Computed values

Y3BBi (Pm-3m) by r²SCAN+rVV10 => Y-4d N(EF) per eV per Y atom 0.73, B-2p N(EF) per eV per B atom 0.15, Bi-6s N(EF) per eV per Bi atom 0.054, Bi-6p N(EF) per eV per Bi atom 0.032
Zr5Ru6Sn (Immm, No. 71) by r²SCAN => Zr-4d N(EF) per eV per Zr atom 0.14, Ru-4d N(EF) per eV per Ru atom 0.092, Sn-5s N(EF) per eV per Sn atom 0.005, Sn-5p N(EF) per eV per Sn atom 0.15